r2SCAN+rVV10 run on Cs3CeSc2Te6 in #12 finished: me* = 0.73 m_e
r2SCAN+U run on O3-KCrO2, T = 300 K finished: 3rd-order/2nd-order force ratio in percent for thermal displacements with classical statistics = 15, percent of heat-carrying phonon scattering due to four-phonon processes = 7, percentage of lattice thermal conductivity from wave-like tunnelling = 1
M06-SX run on Cd3Zn2Se2Te3 in #160, +1.5% equibiaxial strain in (0001) finished: computed min. direct gap = 1.266 eV
r2SCAN with HSE06's shift run on melt-quenched amorphous Zr0.46Sc0.22Hf0.18Al0.14O1.82 (remark: a learned potential made the glass) finished: computed Eg (Tauc) = 5.252 eV, real part of the refractive index at 633 nm = 2.093
DFT (PBEsol) run on (11-20)-oriented RuCoNi2 surface in #187, film thickness 6.4 Å finished: WF = 4.62 eV
MACE-MPA-0 (machine-learned potential) run on Ta2CrCo in #225 finished: bulk modulus K = 249 GPa
DFT (r2SCAN) run on Pd3Au2Ga in #65 finished: imaginary dielectric function ε2 (interband only) at 0.5 eV = 89, imaginary dielectric function ε2 (interband only) at 0.75 eV = 44, imaginary dielectric function ε2 (interband only) at 1 eV = 38, imaginary dielectric function ε2 (interband only) at 1.25 eV = 27, imaginary dielectric function ε2 (interband only) at 1.5 eV = 20, imaginary dielectric function ε2 (interband only) at 2 eV = 16
DFT (r2SCAN) run on Ca5Pd4Zn in #123 finished: V/N = 22.0 Å³ per atom
MACE-MPA-0 (machine-learned potential) run on MgZnAsH in #166 (remark: without LO-TO splitting) finished: maximum zone-center phonon frequency (no LO-TO splitting) = 1462 1/cm
DFT (r2SCAN) run on LaIn3S6 in #11 finished: E_form = -1.18 eV/atom
r2SCAN+U run on NaFe4In2SbO12 in #14 finished: magnetic moment = 0.00 Bohr magnetons per atom
r2SCAN with HSE06's shift run on melt-quenched amorphous Si-N (20 at.% N, balance Si, ρ = 2.373 g/cm³) (remark: a learned potential made the glass; this method failed a lab check: refractive index) finished: real part of the refractive index at 633 nm = 3.816